DFT results

At the r²SCAN+rVV10 level, trigonal GaHgI [P3m1] shows an energy above hull of 92 meV/atom, a cohesive energy of 1.90 eV/atom, a states at Fermi level of 0.03 per eV per atom, an unenhanced Sommerfeld coefficient of 0.21 mJ/(mol K²), a density of 7.05 g/cm³ and a formation energy with spin-orbit coupling of -0.139 eV/atom.
At the r2SCAN level, orthorhombic Co3Zr2 [Fdd2] shows an energy above hull of 120 meV/atom, a cohesive energy of 5.27 eV/atom, a states at Fermi level of 0.87 per eV per atom, an unenhanced Sommerfeld coefficient of 10.30 mJ/(mol K²) and a density of 7.82 g/cm³.
At the r²SCAN+rVV10 level, a-As-Se (50 at.% Se, balance As) (remark: a learned potential made the glass) shows a vibrational entropy at 300 K of 4.98 k_B per atom and a zero-point energy of 26.5 meV/atom.
At the r2SCAN level, orthorhombic ZnAuLa [Pnma] shows an energy above hull of 0.0 meV/atom, a cohesive energy of 3.67 eV/atom, a states at Fermi level of 0.50 per eV per atom, an unenhanced Sommerfeld coefficient of 3.54 mJ/(mol K²), a density of 9.75 g/cm³ and a formation energy with spin-orbit coupling of -0.751 eV/atom.
At the r2SCAN level, tetragonal SnPtPd2 [P4/mmm] shows an energy above hull of 0.0 meV/atom, a cohesive energy of 4.77 eV/atom, a states at Fermi level of 0.20 per eV per atom, an unenhanced Sommerfeld coefficient of 1.84 mJ/(mol K²), a density of 13.58 g/cm³ and a formation energy with spin-orbit coupling of -0.461 eV/atom.
According to r2SCAN, La6CoIrSn2 [C2/m] has an energy above hull of 106 meV/atom, a cohesive energy of 4.78 eV/atom, a states at Fermi level of 0.62 per eV per atom, an unenhanced Sommerfeld coefficient of 14.5 mJ/(mol K²), a density of 6.86 g/cm³ and a formation energy with spin-orbit coupling of -0.582 eV/atom.
At the PBEsol+DMFT level, orthorhombic MoW5V6 (001) [Immm] (12.9 Å film) shows an electronic heat capacity coefficient γ of 27.38 mJ/(mol K²).
At the r2SCAN level, triclinic Ga13Ru2 [P-1] shows an energy above hull of 85 meV/atom, a cohesive energy of 3.43 eV/atom, a states at Fermi level of 0.25 per eV per atom, an unenhanced Sommerfeld coefficient of 8.7 mJ/(mol K²) and a density of 7.36 g/cm³.
According to PBEsol+DMFT, tetragonal GaNiHf2 [P4/mmm] has an electronic heat capacity coefficient γ of 8.936 mJ/(mol K²).
According to PBEsol+DMFT, tetragonal Ga2CuIr2CrTi2 [P-4m2] (P-4m2 order with 67% unlike pairs) has an electronic heat capacity coefficient γ of 14.848 mJ/(mol K²).
According to r2SCAN, monoclinic AgGeSbO5 [C2/c] has an isochoric heat capacity (50 K) of 30.4 J/(mol K), an isochoric heat capacity (100 K) of 69.6 J/(mol K), an isochoric heat capacity (200 K) of 121.6 J/(mol K), an isochoric heat capacity (298 K) of 150.4 J/(mol K), an isochoric heat capacity (600 K) of 183.2 J/(mol K) and an isochoric heat capacity (1000 K) of 192.8 J/(mol K).
At the PBEsol+DMFT level, tetragonal FeMn4Hf5 [P4/mmm] shows an electronic heat capacity coefficient γ of 39.65 mJ/(mol K²).
According to r2SCAN, trigonal Mg5CaP4 [P-3m1] has a lowest optical phonon at the zone centre (negative if imaginary) of 88.43 cm⁻¹, a mean linear thermal expansion coefficient at 300 K of 14.24 10⁻⁶/K, a mean Grüneisen parameter at 300 K of 1.507, a heat capacity at constant pressure at 300 K of 226.4 J/(mol K) and an entropy at 298.15 K of 257.6 J/(mol K).
According to r2SCAN, trigonal Mg2NaK3F9 [P-3m1] has an energy above hull of 43 meV/atom, a cohesive energy of 4.14 eV/atom, a states at Fermi level of 0.69 per eV per atom, an unenhanced Sommerfeld coefficient of 24.3 mJ/(mol K²) and a density of 2.92 g/cm³.
According to r²SCAN+U, rhombohedral Fe2MgCu3O8 [R-3m] has an energy above hull of 21 meV/atom, a states at Fermi level of 0.29 per eV per atom, an unenhanced Sommerfeld coefficient of 9.4 mJ/(mol K²) and a density of 5.31 g/cm³.
At the r2SCAN level, cubic CoFe4Nb [F-43m] shows an energy above hull of 155 meV/atom, a cohesive energy of 4.91 eV/atom, a states at Fermi level of 1.05 per eV per atom, an unenhanced Sommerfeld coefficient of 14.88 mJ/(mol K²) and a density of 8.24 g/cm³.
At the PBEsol+DMFT level, tetragonal Rh2LaSi2 [I4/mmm] shows an electronic heat capacity coefficient γ of 7.775 mJ/(mol K²).
At the r2SCAN level, Ni2GaSe2S [Cc] shows an energy above hull of 71 meV/atom, a cohesive energy of 3.83 eV/atom, a states at Fermi level of 0.10 per eV per atom, an unenhanced Sommerfeld coefficient of 1.38 mJ/(mol K²) and a density of 5.30 g/cm³.
According to r2SCAN, tetragonal RuTi5 [P4/mmm] has an energy above hull of 56 meV/atom, a cohesive energy of 5.19 eV/atom, a states at Fermi level of 1.03 per eV per atom, an unenhanced Sommerfeld coefficient of 14.52 mJ/(mol K²) and a density of 5.75 g/cm³.
At the r2SCAN level, orthorhombic Zn3Zr3Hf2 [Immm] shows an energy above hull of 47 meV/atom, a cohesive energy of 4.47 eV/atom, a states at Fermi level of 0.59 per eV per atom, an unenhanced Sommerfeld coefficient of 11.12 mJ/(mol K²), a density of 8.81 g/cm³ and a formation energy with spin-orbit coupling of -0.198 eV/atom.
At the r2SCAN level, orthorhombic Pd5RhTi2 [Pbam] shows an energy above hull of 5 meV/atom, a cohesive energy of 5.07 eV/atom, a states at Fermi level of 0.45 per eV per atom, an unenhanced Sommerfeld coefficient of 8.48 mJ/(mol K²) and a density of 10.37 g/cm³.
According to r2SCAN, tetragonal Ga4RuY2Ge2 [I4/mmm] has an energy above hull of 13 meV/atom, a cohesive energy of 4.37 eV/atom, a states at Fermi level of 0.38 per eV per atom, an unenhanced Sommerfeld coefficient of 8.01 mJ/(mol K²) and a density of 6.69 g/cm³.
At the r²SCAN+rVV10 level, trigonal Bi6PtBa2 [P-3m1] shows an energy above hull of 97 meV/atom, a cohesive energy of 3.41 eV/atom, a states at Fermi level of 0.69 per eV per atom, an unenhanced Sommerfeld coefficient of 14.58 mJ/(mol K²), a density of 9.96 g/cm³ and a formation energy with spin-orbit coupling of -0.538 eV/atom.
At the r²SCAN+rVV10 level, orthorhombic InBiAg2S4 [Pmn21] shows a vibrational entropy (50 K) of 72.8 J/(mol K), a vibrational entropy (100 K) of 146.4 J/(mol K), a vibrational entropy (200 K) of 253.6 J/(mol K), a vibrational entropy (298 K) of 326.4 J/(mol K), a vibrational entropy (600 K) of 460.8 J/(mol K) and a vibrational entropy (1000 K) of 561.6 J/(mol K).
According to r2SCAN, cubic GaAuPdMg [F-43m] has an energy above hull of 92 meV/atom, a cohesive energy of 3.56 eV/atom, a states at Fermi level of 0.29 per eV per atom, an unenhanced Sommerfeld coefficient of 2.72 mJ/(mol K²), a density of 10.44 g/cm³ and a formation energy with spin-orbit coupling of -0.546 eV/atom.
At the r2SCAN level, CuZn2In [P21/m] shows an energy above hull of 111 meV/atom, a cohesive energy of 2.28 eV/atom, a states at Fermi level of 0.29 per eV per atom, an unenhanced Sommerfeld coefficient of 2.72 mJ/(mol K²) and a density of 7.86 g/cm³.
At the r²SCAN+U level, triclinic Ce2KBr8 [P-1] shows an energy above hull of 53 meV/atom, a states at Fermi level of 0.79 per eV per atom, an unenhanced Sommerfeld coefficient of 20.5 mJ/(mol K²) and a density of 4.61 g/cm³.
At the PBEsol level, NbSi2C3 [I-4m2] shows a lowest optical phonon at the zone centre (negative if imaginary) of 159.2 cm⁻¹, a mean linear thermal expansion coefficient at 300 K of 1.208 10⁻⁶/K, a mean Grüneisen parameter at 300 K of 0.314, a heat capacity at constant pressure at 300 K of 99.72 J/(mol K) and an entropy at 298.15 K of 90.30 J/(mol K).
At the r2SCAN level, tetragonal Zr2ScGe2 [P4/mbm] shows an energy above hull of 40 meV/atom, a cohesive energy of 5.50 eV/atom, a states at Fermi level of 0.54 per eV per atom, an unenhanced Sommerfeld coefficient of 6.35 mJ/(mol K²) and a density of 6.32 g/cm³.
At the PBEsol+DMFT level, monoclinic OsMnSi2 [P21] shows an electronic heat capacity coefficient γ of 12.408 mJ/(mol K²).
According to PBEsol+DMFT, Ti3AlC [Pm-3m] has an electronic heat capacity coefficient γ of 7.650 mJ/(mol K²).
At the r2SCAN level, hexagonal Pd9Rh3Ta4 [P-6m2] shows an energy above hull of 18 meV/atom, a cohesive energy of 5.82 eV/atom, a states at Fermi level of 0.27 per eV per atom, an unenhanced Sommerfeld coefficient of 10.2 mJ/(mol K²), a density of 13.73 g/cm³ and a formation energy with spin-orbit coupling of -0.507 eV/atom.